Computed values

r²SCAN predicts that monoclinic SrRuO3 (monostrontium ruthenate) in C2/c, No. 15 has a density of electronic states at ε_F of 0.33 per eV per atom. r2SCAN+U gives Cs2K4Fe2O5 in C2/m a mean net atomic charge of Cs from Bader analysis of 0.76 e, a mean net atomic charge of K from Bader analysis of 0.80 e, a mean net atomic charge of Fe from Bader analysis of 1.13 e and a mean net atomic charge of O from Bader analysis of -1.40 e. r²SCAN predicts that monoclinic Sc2FeSi2 in C2/m, No. 12 has an E_form of -0.72 eV per atom. r²SCAN gives tetragonal VFe2Al5 in I4/mmm, No. 139 a net magnetic moment μ of 0.00 Bohr magnetons per atom. r2SCAN+U+rVV10 predicts that monoclinic BiNi3O6 in C2, No. 5 has a mean atomic volume of 11.4 Å3/atom. r²SCAN gives monoclinic Ba2AuZn6Al in C2/m, No. 12 a L* of 82, a CIE a* of 4, a yellowness (b*) of 2 and a chroma C* of 4. r²SCAN gives hexagonal Gd3WO6(BO3) in P6_3, No. 173 a vibrational free energy at 50 K of 75 meV per atom, a vibrational free energy at 100 K of 73 meV per atom, a vibrational free energy at 200 K of 63 meV per atom, a vibrational free energy at 298 K of 46 meV per atom, a vibrational free energy at 600 K of -41 meV per atom and a vibrational free energy at 1000 K of -210 meV per atom. PBEsol predicts that RhAuCu4 in Pmmm (-1.5% biaxial strain in the (001) plane) has an average DOS within approximately ±0.2 eV of the Fermi level of 0.712 states/eV per atom, a total energy per atom referenced to zero strain of 3.184 meV per atom and an average in-plane normal stress (+ tensile, − compressive) of -2.518 GPa. r²SCAN predicts that V2Zn in Fmmm has a minimum V–V interatomic distance of 2.54 Å and a minimum Zn–Zn interatomic distance of 2.54 Å. HSE06 predicts that the Pd_Si defect in amorphous N57.14Si42.86 (mean across sites) (remark: this method missed its lab check in oxides; a learned potential made the glass) has an E_vert(-2→-1) referenced to the valence band maximum of 1.16 eV, a vertical defect level below E_c, charge state -2 to -1 of 3.01 eV, an E_vert(-3→-2) referenced to the valence band maximum of 2.08 eV and a vertical defect level below E_c, charge state -3 to -2 of 2.13 eV. r²SCAN gives tetragonal Zr3Ni4Bi2Sb2 in I-42m, No. 121 a single-axis rms displacement u_rms (Zr, 298 K) of 0.066 Å, a single-axis rms displacement u_rms (Ni, 298 K) of 0.073 Å, a single-axis rms displacement u_rms (Bi, 298 K) of 0.075 Å and a single-axis rms displacement u_rms (Sb, 298 K) of 0.069 Å. r2SCAN+rVV10 predicts that Cm(NO3)(OH)2 in P21 has an E_form of -1.60 eV per atom. WC predicts that orthorhombic ordered Sr1.5Ca1.5Zn in Pmmm, No. 47 has an average DOS within approximately ±0.4 eV of the Fermi level of 0.877 states/eV per atom. r²SCAN gives RhSbTe in P213 a Pugh's ductility index (B/G) of 1.56, a longitudinal speed of sound of 4.91 km/s, a speed of sound (transverse waves) of 2.89 km/s, an average sound speed v_avg of 3.20 km/s, a Debye temperature of 338 K and a minimal lattice thermal conductivity (k_min) of 0.75 W/m-K. r2SCAN with HSE06 band edges gives the H_i defect in orthorhombic Th2O(PO4)2 (dithorium oxide phosphate) in Cmce, No. 64 (Δμ at the growth limit of lowest defect ΔH_f) a formation energy ΔE_f with the Fermi level at the center of the bandgap of 0.75 eV. r2SCAN+rVV10 gives amorphous (Bi2O3)0.607(Nb2O5)0.179(TiO2)0.214 (remark: a learned potential made the glass) a phonon heat capacity C_v(500 K) in the harmonic approximation of 0.325 J/g·K and a phonon heat capacity C_v(600 K) in the harmonic approximation of 0.333 J/g·K. r2SCAN with spin–orbit coupling predicts that orthorhombic SrCaZnSbAs in Cmc2_1, No. 36 (remark: The undoped crystal's own electrons and holes change the coefficient by 10 μV/K or more up to 10¹⁸ per cm³ at 900 K, and the second set's often at heavier doping and lower temperature too. Those values hang on the gap, and on giving electrons and holes the same relaxation time. r2SCAN usually makes a gap too narrow. HSE06 gives these bands a gap of 0.83 eV) has a Seebeck coefficient α at 600 K without doping of -22 μV/K and a Seebeck coefficient α at 900 K without doping of -30 μV/K. PBEsol gives InN in P-6m2 a lowest ω_opt(Γ) (< 0 if imaginary) of 195.3 cm-1. HSE06 with spin–orbit coupling predicts that holes in Zn3Al2Te6 in R3 has a peak thermoelectric power factor per relaxation time at 300 K of 6.6 ×10¹⁰ W/(m K² s), a peak thermoelectric power factor per relaxation time at 600 K of 17 ×10¹⁰ W/(m K² s) and a peak thermoelectric power factor per relaxation time at 900 K of 28 ×10¹⁰ W/(m K² s). vdW-DF3-opt2 gives 2H-tungsten disulphide (+1.5% (0001) biaxial strain) a computed E_g of 0.89 eV. Experiment gives WS2 (P63/mmc) a band gap of 1.3 eV (single crystal, p-type). PBEsol+DMFT predicts that the V_Al^0 defect in tetragonal Ta4Mn5Al in P4/mmm, No. 123 (40 atoms/cell) (remark: doubtful: the result may owe much to the strain of another method's geometry) has a max. long-lived d moment (PM state) of 1.579 μ_B and a largest unscreened (instantaneous) d-shell local moment of 2.471 μ_B. r²SCAN gives Tm(SO4)(OH) in P21/c a high-frequency edge of the phonon DOS of 3754 cm-1, a ⟨ω_ph⟩ of 632 cm-1, a Debye temperature from the mean phonon frequency of 1212 K, a width of the widest forbidden frequency range between phonon bands of 2421 cm-1, a ZPVE of 117.5 meV per atom and a c_v at 298 K of 0.438 J/g·K. HSE06 predicts that rhombohedral TaSb3S8 in R-3m, No. 166 has a computed E_g of 0.00 eV. r²SCAN gives tetragonal MgHf2Ti in P4/mmm, No. 123 a hyperbolic bandwidth of 0.00 eV and a mean interband ε″ (800–2500 nm) of 37.